Calculated properties

When SrBaTi2O6 [Amm2] is calculated with rigid-ion Morse (force field) (remark: doubtful), the unit cell volume is 249.0 Å³ and the number of formula units Z is 2. We ran r²SCAN+rVV10 on BiCuSe2 [Pnma] and found that its unit cell volume (Z = 4) is 393.0 Å³. We ran r2SCAN on ScIn2GaO6 [Pna21] and found that its unit cell volume is 497.6 Å³, its number of formula units Z is 4 and its volume per atom is 12.44 Å³. When tetratantalum hafnium pentacarbide [I4/m] is calculated with r²SCAN+SOC, the volume of the unit cell (20 atoms) is 226.3 Å³. When LuAl2N3 [Imm2] is calculated with SCAN+rVV10, the conventional cell volume (Z = 2) is 145.2 Å³ and the volume per atom is 12.10 Å³. We ran r2SCAN on Li4BaYb2As4 [Immm] and found that its unit cell volume is 464.2 Å³, its number of atoms in the cell is 22 and its volume per atom is 21.10 Å³. We ran r²SCAN+rVV10 on calcium indium sulfide [R-3m] and found that its cell volume (hexagonal axes) is 533.4 Å³, its number of formula units Z is 3 and its volume per atom is 25.40 Å³. We ran BEEF-vdW on SiBiTe3 [P-31m] and found that its volume of the unit cell (10 atoms) is 370.7 Å³.